Simulation summary

C14H8O2N2Br2 (space group P-1, No. 2) by r2SCAN+rVV10 → mean Bader charge (C) 0.21 e, mean Bader charge (H) 0.28 e, mean Bader charge (O) -1.19 e, mean Bader charge (N) -1.29 e, mean Bader charge (Br) -0.10 e